## Ni2AuIn2 (space group P3m1)
DFT-PBEsol results
unit cell volume: 82.91 Å³
number of atoms in the cell: 5

## tetragonal strontium stannate (space group I4/mcm)
MACE-MPA-0 (machine-learned potential) results
unit-cell volume: 274.3 Å³
number of formula units Z: 4
volume per atom: 13.71 Å³

## Hf2Zr2NbN5 (space group R-3m)
PET-OMat-S (machine-learned potential) results
volume of the conventional unit cell (hexagonal axes, 30 atoms): 352.0 Å³

## Sr2LaTaO6 (space group R-3)
SevenNet-0 (machine-learned potential) results
cell volume V (hexagonal axes): 467.6 Å³
number of formula units Z: 3

## Cr5O12 (space group R-3)
r²SCAN+U results
conventional cell volume (hexagonal axes): 1491 Å³
number of atoms in the cell: 102

## Ag2SO4 (space group Fddd)
DFT (LDA) results
volume of the unit cell (Z = 8): 716.8 Å³
volume per atom: 12.80 Å³

## cubic niobium nitride
optB88-vdW results
unit-cell volume: 87.76 Å³
number of atoms in the cell: 8

## Zr4Ir4FeCoNi2Al4 (space group I-42m)
SevenNet-l3i5 (machine-learned potential) results
volume of the conventional unit cell: 488.8 Å³
number of formula units Z: 2

## GeS2 (germanium disulfide) (space group P42/nmc)
PBEsol+D3(BJ) results
remark: doubtful: it relaxed to a cell whose proportions differ from the given one's by over 8%
volume of the conventional unit cell (6 atoms): 124.5 Å³
volume per atom: 20.76 Å³

## Li4FeAsO6 (space group C2)
r²SCAN+U results
cell volume: 207.4 Å³
number of atoms in the cell: 24
volume per atom: 8.640 Å³

## Li3BiSe3 (space group R3c)
r²SCAN+rVV10 results
volume of the unit cell (hexagonal axes): 943.3 Å³
number of atoms in the cell: 42

## Na2MgZrTe4 (space group P2/m)
r²SCAN+SOC results
volume of the conventional unit cell: 232.9 Å³
number of formula units Z: 1

## K3Mn2Cl2F5 (space group I4/mmm)
r²SCAN+U results
unit-cell volume (Z = 2): 433.0 Å³
volume per atom: 18.04 Å³

## Ba3Y2H12 (space group P4/mbm)
DFT (r2SCAN) results
conventional cell volume (Z = 2): 522.2 Å³

## AgHg (space group P-3m1)
DFT (r2SCAN) results
conventional cell volume (6 atoms): 124.7 Å³
volume per atom: 20.79 Å³

## ZnBiS2I (space group C2/m)
DFT-PBEsol results
volume of the unit cell (20 atoms): 476.3 Å³

## Ba5PuN4F2 (space group Amm2)
DFT (r2SCAN) results
volume of the unit cell (Z = 2): 551.0 Å³

## KLaZr2O6 (space group Imm2)
hybrid DFT (HSE06) results
unit cell volume (20 atoms): 277.3 Å³

## Sr2SnGeO6 (space group C2/m)
optB88-vdW results
unit cell volume (20 atoms): 254.7 Å³

## AgCuN (space group P63/mmc)
DFT (r2SCAN) results
cell volume: 77.05 Å³
number of atoms in the cell: 6
volume per atom: 12.84 Å³

## Sr(OH)2 (space group Pnma)
AM05 results
unit cell volume (20 atoms): 231.4 Å³

## FeCuSb (space group R3m)
DFT (r2SCAN) results
unit cell volume (hexagonal axes): 158.0 Å³
number of atoms in the cell: 9

## Bi3Fe2AlO9 (space group Cmmm)
DFT-PBEsol results
volume of the conventional unit cell (Z = 2): 328.7 Å³

## BaNb2O3 (space group I4/mmm)
DFT (r2SCAN) results
unit cell volume (Z = 12): 1073 Å³